First-principles data

* Cl₆Cs₄Ge (space group R-3c, #167): r2SCAN + SOC spin splitting ΔEVB 0.00 meV, α (VB spin splitting) 0.00 eV Å, conduction-band spin splitting Δc 0.00 meV, k-linear conduction-band spin-splitting coefficient 0.00 eV Å
* LaPaSe₄ (space group P4/mmm, #123): r2SCAN + SOC spin splitting ΔEVB 0.00 meV, α (VB spin splitting) 0.00 eV Å, conduction-band spin splitting Δc 0.00 meV, k-linear conduction-band spin-splitting coefficient 0.00 eV Å
* CoLi₇N₄ (space group P4₂/nmc, #137): r2SCAN + SOC spin splitting ΔEVB 0.00 meV, α (VB spin splitting) 0.00 eV Å, conduction-band spin splitting Δc 0.00 meV, k-linear conduction-band spin-splitting coefficient 0.00 eV Å
* FNa₃Te (space group Pm-3m, #221): r2SCAN + SOC spin splitting ΔEVB 0.00 meV, α (VB spin splitting) 0.00 eV Å, conduction-band spin splitting Δc 0.00 meV, k-linear conduction-band spin-splitting coefficient 0.00 eV Å
* calcium metaniobate (CaNb₂O₆) (space group P-31m, #162): r2SCAN + SOC spin splitting ΔEVB 0.00 meV, α (VB spin splitting) 0.00 eV Å, conduction-band spin splitting Δc 0.00 meV, k-linear conduction-band spin-splitting coefficient 0.00 eV Å
* Na3PS3 (space group P213): r2SCAN + SOC spin splitting ΔEVB 11 meV, α (VB spin splitting) 0.14 eV Å, conduction-band spin splitting Δc 1 meV
* K2HgZn2H6 (space group P-1): r2SCAN + SOC spin splitting ΔEVB 0.00 meV, α (VB spin splitting) 0.00 eV Å, conduction-band spin splitting Δc 0.00 meV, k-linear conduction-band spin-splitting coefficient 0.00 eV Å
* Zr(SeO3)2 (space group P-3m1): r2SCAN + SOC spin splitting ΔEVB 0.00 meV, α (VB spin splitting) 0.00 eV Å, conduction-band spin splitting Δc 0.00 meV, k-linear conduction-band spin-splitting coefficient 0.00 eV Å
* K2PbHgI4 (space group C2/m): r2SCAN + SOC spin splitting ΔEVB 0.00 meV, α (VB spin splitting) 0.00 eV Å, conduction-band spin splitting Δc 0.00 meV, k-linear conduction-band spin-splitting coefficient 0.00 eV Å
* Cu₃STaTe₃ (space group R3m, #160): r2SCAN + SOC spin splitting ΔEVB 10 meV, α (VB spin splitting) 0.30 eV Å, conduction-band spin splitting Δc 44 meV, k-linear conduction-band spin-splitting coefficient 0.51 eV Å
* C₈H₂₄AsGaSi₂ (space group P-1, #2): r2SCAN + SOC spin splitting ΔEVB 0.00 meV, α (VB spin splitting) 0.00 eV Å, conduction-band spin splitting Δc 0.00 meV, k-linear conduction-band spin-splitting coefficient 0.00 eV Å
* C₇H₁₇Cl₃NOTa (space group P-1, #2): r2SCAN + SOC spin splitting ΔEVB 0.00 meV, α (VB spin splitting) 0.00 eV Å, conduction-band spin splitting Δc 0.00 meV, k-linear conduction-band spin-splitting coefficient 0.00 eV Å
* RbCdGeAs2 (space group P-1): r2SCAN + SOC spin splitting ΔEVB 0.00 meV, α (VB spin splitting) 0.00 eV Å, conduction-band spin splitting Δc 0.00 meV, k-linear conduction-band spin-splitting coefficient 0.00 eV Å
* K2Tl2PtO6 (space group C2/m): r2SCAN + SOC spin splitting ΔEVB 0.00 meV, α (VB spin splitting) 0.00 eV Å, conduction-band spin splitting Δc 0.00 meV, k-linear conduction-band spin-splitting coefficient 0.00 eV Å
* BiO₆Sr₂Ta (space group P4mm, #99): r2SCAN + SOC spin splitting ΔEVB 4 meV, conduction-band spin splitting Δc 37 meV, k-linear conduction-band spin-splitting coefficient 0.42 eV Å
* TlBiCr2O8 (space group P-3): r2SCAN + SOC spin splitting ΔEVB 0.00 meV, α (VB spin splitting) 0.00 eV Å, conduction-band spin splitting Δc 0.00 meV, k-linear conduction-band spin-splitting coefficient 0.00 eV Å
* CsCuLa₂Se₄ (space group Cmcm, #63): r2SCAN + SOC spin splitting ΔEVB 0.00 meV, α (VB spin splitting) 0.00 eV Å, conduction-band spin splitting Δc 0.00 meV, k-linear conduction-band spin-splitting coefficient 0.00 eV Å
* AuCs₂H (space group Cmcm, #63): r2SCAN + SOC spin splitting ΔEVB 0.00 meV, α (VB spin splitting) 0.00 eV Å, conduction-band spin splitting Δc 0.00 meV, k-linear conduction-band spin-splitting coefficient 0.00 eV Å
* potassium dodecafluoro-closo-dodecaborate (K₂B₁₂F₁₂) (space group C2/c, #15): r2SCAN + SOC spin splitting ΔEVB 0.00 meV, α (VB spin splitting) 0.00 eV Å, conduction-band spin splitting Δc 0.00 meV, k-linear conduction-band spin-splitting coefficient 0.00 eV Å
* C12H16N2O2S (space group P-1): r2SCAN + SOC spin splitting ΔEVB 0.00 meV, α (VB spin splitting) 0.00 eV Å, conduction-band spin splitting Δc 0.00 meV, k-linear conduction-band spin-splitting coefficient 0.00 eV Å
* AgCs₄CuP₂ (space group C2/m, #12): r2SCAN + SOC spin splitting ΔEVB 0.00 meV, α (VB spin splitting) 0.00 eV Å, conduction-band spin splitting Δc 0.00 meV, k-linear conduction-band spin-splitting coefficient 0.00 eV Å
* AuBi₅Sr₈ (space group I-4, #82): r2SCAN + SOC spin splitting ΔEVB 16 meV, α (VB spin splitting) 0.23 eV Å, conduction-band spin splitting Δc 370 meV
* At₄Na₂Pb (space group Cmmm, #65): r2SCAN + SOC spin splitting ΔEVB 0.00 meV, α (VB spin splitting) 0.00 eV Å, conduction-band spin splitting Δc 0.00 meV, k-linear conduction-band spin-splitting coefficient 0.00 eV Å
* Cl₆LaLiNa₂ (space group R3, #146): r2SCAN + SOC spin splitting ΔEVB 0.00 meV, conduction-band spin splitting Δc 6 meV